{"formula": "Al2CoSi2", "sg": "C2/m", "xc": "r2SCAN", "mean Bader charge (Co) [e]": -2.33, "mean Bader charge (Al) [e]": 1.88, "mean Bader charge (Si) [e]": -0.71}
{"formula": "Bi3Fe3O12SrTi", "sg": "R3", "xc": "r2SCAN+U", "distance to the next valence band of its spin [eV]": 0.01}
{"formula": "CH3GeNO", "sg": "Pnma", "xc": "HSE06+D3(BJ)", "remark": "doubtful: it includes the strain energy of another functional's geometry", "energy of formation [eV/atom]": -0.19}
{"formula": "LiNaTe", "sg": "Pnma", "xc": "DD-RSH-CAM with spin-orbit coupling", "calculated excess of the least direct gap over the band gap by DD-RSH-CAM [eV]": 0.00}
{"formula": "Ac2BiK3Se6", "sg": "C2/m", "xc": "r2SCAN+rVV10", "electrons per atom (filled shells, K 3p)": 6.0, "band centre from the valence band top (filled shells, K 3p) [eV]": -12.76, "electrons per atom (filled shells, Bi 6s)": 2.0, "band centre from the valence band top (filled shells, Bi 6s) [eV]": -9.44, "electrons per atom (filled shells, Bi 6p)": 2.2, "electrons per atom (filled shells, Ac 6d)": 1.8}
{"formula": "FrO8ScSe2", "sg": "P-3", "case": "Fr(i)", "xc": "r2SCAN with HSE06 band edges", "transition level above valence band (+1/-1) [eV]": 4.30, "transition level below conduction band (+1/-1) [eV]": 1.92}
{"formula": "ZnAlON", "sg": "Pna21", "xc": "r2SCAN", "bulk modulus [GPa]": 166}
{"formula": "ZrMoN", "sg": "P31m", "xc": "PBEsol", "elastic constant C33 [GPa]": 419.5, "elastic constant C44 [GPa]": 137.3, "Poisson's ratio (Hill average)": 0.268, "longitudinal speed of sound in a polycrystal [km/s]": 7.245, "transverse speed of sound in a polycrystal [km/s]": 4.081, "elastic Debye temperature [K]": 568.1}
{"formula": "BPSi2", "sg": "I-42d", "case": "for T = 300 K", "xc": "r2SCAN", "lattice thermal conductivity (a) [W/(m K)]": 160, "lattice thermal conductivity (b) [W/(m K)]": 160, "lattice thermal conductivity (c) [W/(m K)]": 160}
{"formula": "TiNbMo6", "sg": "Amm2", "xc": "r2SCAN", "permittivity at 633 nm (ε1)": -2.6, "permittivity at 633 nm (ε2)": 27}
{"formula": "CdLu5O18Sc5Si", "sg": "Pc", "xc": "r2SCAN", "volume [Å³/atom]": 12.6}
{"formula": "Ni3P5W", "sg": "Pmn2_1", "xc": "r2SCAN+rVV10", "volume [Å³/atom]": 13.2}
{"formula": "B6Co20Mn3(100) surface", "sg": "Fm-3m", "case": "outermost layer B, subsurface 2 Mn and, on the other side, outermost layer 4 Co, subsurface 4 Co and MnCo4B4", "xc": "r2SCAN", "mean surface energy [J/m²]": 2.62, "mean tensile surface stress averaged over directions [N/m]": 1.2}
{"formula": "MnRuZr2", "sg": "Fm-3m", "xc": "r2SCAN", "absorption of a small sphere in water (400 to 700 nm) [μm²/μm³]": 14, "absorption of a small sphere in water (700 to 1350 nm) [μm²/μm³]": 5.9}
{"formula": "Li3O4Ta", "sg": "P2/c", "case": "conduction electrons", "xc": "r2SCAN + spin-orbit coupling", "highest power factor over relaxation time (300 K) [×10¹⁰ W/(m K² s)]": 9.9, "highest power factor over relaxation time (600 K) [×10¹⁰ W/(m K² s)]": 14, "highest power factor over relaxation time (900 K) [×10¹⁰ W/(m K² s)]": 15}
{"formula": "As2Mo", "sg": "Cmc2_1", "case": "-2% isotropic strain within the (001) plane", "xc": "PBEsol+DMFT", "largest lasting moment of a d shell in the paramagnet [μB]": 0.078, "largest instantaneous moment of a d shell [μB]": 1.724, "mass enhancement of the quasiparticles": 1.107}
{"formula": "I4/mmm SrO2(001) on Pm-3m KTaO3(100)", "xc": "r2SCAN+rVV10", "work of separation [J/m²]": 0.30, "shortest distance across [Å]": 2.61, "interface dipole [eV]": 0.80}
{"formula": "rhombohedral InSe(0001) covered by Cu2GeTe3(101)", "xc": "r2SCAN+rVV10", "remark": "this method failed a lab check: work of separation", "work of separation [J/m²]": 0.25}
{"formula": "Br2FK", "sg": "P4/mmm", "xc": "r2SCAN + spin-orbit coupling", "valence spin splitting [meV]": 0.00, "valence spin splitting coefficient α [eV Å]": 0.00, "conduction spin splitting [meV]": 0.00, "conduction spin splitting coefficient α [eV Å]": 0.00}
{"formula": "AgPS4Sn", "sg": "Imma", "xc": "PBEsol", "lowest optical phonon at the zone centre (negative if imaginary) [cm⁻¹]": -156.9}
{"formula": "Al2Ni", "sg": "P-62m", "xc": "PBEsol", "volume [Å³/atom]": 13.2}
{"formula": "columbite-type MnO6Ta2", "xc": "r2SCAN+U and HSE06", "highest polar longitudinal frequency [cm-1]": 877}
{"formula": "Al2Ca3O6", "sg": "R3", "xc": "PBE0", "net moment [μB/atom]": 0.00}
{"formula": "Cd2GeP4Sn", "sg": "I-4", "case": "for T = 300 K", "xc": "r2SCAN", "median free path (heat carriers) [nm]": 330, "median speed (heat carriers) [km/s]": 2.4, "median lifetime (heat carriers) [ps]": 120}
{"formula": "In2La5Te2", "sg": "Cmce", "xc": "r2SCAN+rVV10", "shear modulus [GPa]": 20.6, "Young's modulus [GPa]": 54.4, "Poisson ratio": 0.32, "density [g/cm³]": 6.56, "hydrostatic bulk modulus [GPa]": 49.4, "universal anisotropy index": 0.83}
{"formula": "CdI4V", "sg": "C2/m", "xc": "r2SCAN+U+rVV10 shifted to the HSE06 gap", "refractive index at long wavelengths": 2.21, "electronic permittivity": 4.88, "refractive index at 589 nm": 2.31, "birefringence at long wavelengths": 0.086, "birefringence at 589 nm": 0.116, "Abbe number": 15}
{"formula": "yavapaiite-type BaGeO8P2", "sg": "C2/m", "xc": "r2SCAN", "shear modulus [GPa]": 54.1, "Young's modulus [GPa]": 133, "Poisson ratio": 0.23, "density [g/cm³]": 4.24, "hydrostatic bulk modulus [GPa]": 70.4, "universal anisotropy index": 0.86}
{"formula": "Au2Ca3Ga4", "sg": "C2/m", "xc": "r2SCAN", "nearest neighbours (Ga–Ga) [Å]": 2.59, "nearest neighbours (Au–Ga) [Å]": 2.62, "nearest neighbours (Ca–Ga) [Å]": 3.04}
{"formula": "AsCdFr", "sg": "P4/nmm", "xc": "r2SCAN+rVV10", "density [g/cm³]": 7.07, "energy above competing phases [meV/atom]": -85}
{"formula": "InPd8Y3", "sg": "R3m", "xc": "r2SCAN", "unscreened plasma energy of free electrons [eV]": 3.04, "least unscreened plasma energy over polarisations [eV]": 2.64, "lowest plasmon [eV]": 9.61, "plasmonic quality −ε1/ε2 at 633 nm": 0.05, "sunlight absorbed by an opaque piece [%]": 41, "daylight through a 10 nm film [%]": 22}
{"formula": "O8Sr6Zr", "sg": "Fm-3m", "case": "conduction electrons", "xc": "HSE06 + spin-orbit coupling", "highest power factor over relaxation time (with a coefficient of at least 100 microvolt per K, 300 K) [×10¹⁰ W/(m K² s)]": 11}
{"formula": "AgCu2RuF8", "sg": "P-1", "xc": "r2SCAN+U", "field gradient Vzz (Ag) [×10²¹ V/m²]": -6.54, "field gradient's asymmetry (Ag)": 0.92, "field gradient Vzz (Cu) [×10²¹ V/m²]": 19.3, "field gradient's asymmetry (Cu)": 0.77, "quadrupole coupling size (Cu) [MHz]": 103, "highest NQR line (Cu) [MHz]": 56.2}